First-principles data

At the AM05 level, a neutral vacant O site (Va_O) (site 2 of 4) in KLaFeTaO6 (P4mm) (30-atom supercell, elemental reference states) (remark: not the ground state; doubtful: it includes the strain energy of another functional's geometry) shows a defect formation energy of 4.60 eV.
At the GGA-PBEsol level, a neutral vacant B site (Va_B) (site 3 of 3) in Al2B3N5 (R3m) (40-atom supercell, elemental reference states) shows a defect formation energy of 6.99 eV.
According to MACE-MPA-0+D3(BJ) (machine-learned potential), a neutral vacant Ga site (Va_Ga) in beta-GaSe (32-atom host supercell, Se-rich regime) has a defect formation energy of 1.26 eV.
At the GGA-PBE level, a neutral vacant C site (Va_C) (site 2 of 5) in PbSi4C5 (R3m) (30-atom supercell, elemental reference states) shows a defect formation energy of 2.66 eV.